formula; symmetry; case; method; result
WMoO6; -; sheet, +0.8% biaxial strain in its plane; r2SCAN; "reciprocal of the direction-averaged inverse hole effective mass 1.182 m_e; E(ε) − E(0) 1.183 meV atom⁻¹; mean in-plane 2D stress (positive = tensile) 1.622 N/m"
Cd1 Pb1 Se4 Sn2; Pmmm; -; r2SCAN; "lattice parameter a 4.197 angstrom; lattice constant b 6.023 angstrom; unit cell dimension c 8.452 angstrom; D_calc 6.785 g/cc; average nearest-neighbor distance ⟨d_NN⟩ 2.928 angstrom"